Computed values

In4NPAs2 (No. 82) | MACE-MPA-0+D3(BJ) (machine-learned potential) | cell volume (Z = 2): 380.0 Å³
AuAl (No. 198) | EAM (force field) | cell volume: 139.9 Å³ | number of atoms in the cell: 8
InSbS (No. 12) | r²SCAN+rVV10 | cell volume (Z = 4): 353.6 Å³ | volume per atom: 29.47 Å³
Hf2ZrTiN4 (No. 10) | PET-OMat-S (machine-learned potential) | cell volume: 90.84 Å³ | number of atoms in the cell: 8
TiMo (No. 65) | DFT (PBEsol) | cell volume: 62.00 Å³ | number of atoms in the cell: 4
In3GaP4 (No. 25) | rVV10 | cell volume: 201.9 Å³ | number of atoms in the cell: 8 | volume per atom: 25.23 Å³
Mg4La2PtAg (No. 38) | DFT (PBEsol) | cell volume: 377.6 Å³ | number of atoms in the cell: 16 | volume per atom: 23.60 Å³
NiCu3Ag (No. 8) | r2SCAN meta-GGA | cell volume: 123.7 Å³ | number of formula units Z: 2
ScRh3 (Pm-3m) | r²SCAN+rVV10 | cell volume: 58.52 Å³ | number of atoms in the cell: 4
Ni3ZnC (No. 221) | DFT (PBEsol) | cell volume: 51.50 Å³ | number of atoms in the cell: 5 | volume per atom: 10.30 Å³
Cs2KRbTe4Se2 (Cm) | r2SCAN meta-GGA | cell volume (20 atoms): 842.5 Å³
Eu2SiS4 (P21/m) | r2SCAN meta-GGA | cell volume (14 atoms): 330.1 Å³
CsRbLi2Mo2O8 (No. 143) | MACE-MPA-0 (machine-learned potential) | cell volume: 276.8 Å³ | number of atoms in the cell: 14
TaV7 (No. 139) | r2SCAN meta-GGA | cell volume (Z = 2): 222.4 Å³
CaZn2O3 (No. 59) | r2SCAN meta-GGA | cell volume (Z = 2): 138.1 Å³ | volume per atom: 11.51 Å³
MgSn2GeO4 (No. 107) | r²SCAN+rVV10 | cell volume (Z = 2): 252.7 Å³
PtPb4 (No. 124) | r²SCAN+rVV10 | cell volume (Z = 2): 276.3 Å³
Sn6GeSi9 (No. 160) | GFN1-xTB (tight binding) | cell volume (hexagonal axes): 1250 Å³ | number of formula units Z: 3 | volume per atom: 26.05 Å³
TiNb5Ta2C6 (No. 38) | DFT (PBEsol) | cell volume: 340.0 Å³ | number of formula units Z: 2
BaSr3La2O6 (No. 5) | DFT (PBEsol) | cell volume (24 atoms): 413.9 Å³
Tl3Ga3Se5Te (No. 8) | PBE+D4 | cell volume: 683.4 Å³ | number of formula units Z: 2
NbRuCu2 (No. 123) | DFT (PBEsol) | cell volume (4 atoms): 53.60 Å³
AuZn5Ga2 (No. 8) | r2SCAN meta-GGA | cell volume: 267.8 Å³ | number of formula units Z: 2 | volume per atom: 16.74 Å³
Ag8Hg16In7NbSe32 (No. 1) | r²SCAN+rVV10 | cell volume: 1797 Å³ | number of formula units Z: 1
Bi2PdO4 (I4cm) | r2SCAN meta-GGA | cell volume: 462.6 Å³ | number of atoms in the cell: 28
rutile magnesium fluoride | PET-OMat-S (machine-learned potential) | cell volume (6 atoms): 68.15 Å³
AuCu (No. 166) | r2SCAN meta-GGA | cell volume (hexagonal axes, 6 atoms): 89.09 Å³
AuCu2Zn (No. 123) | DFT (PBEsol) | cell volume (Z = 1): 53.21 Å³
Mg2VIr3 (No. 123) | r2SCAN meta-GGA | cell volume: 85.92 Å³ | number of atoms in the cell: 6 | volume per atom: 14.32 Å³
ZrTa2Ga9 (No. 12) | DFT (PBEsol) | cell volume: 382.9 Å³ | number of formula units Z: 2
K2PbSnBi2 (P3m1) | DFT (PBEsol) | cell volume: 230.1 Å³ | number of formula units Z: 1
FePtNi2 (No. 47) | MACE-MPA-0 (machine-learned potential) | cell volume: 50.23 Å³ | number of formula units Z: 1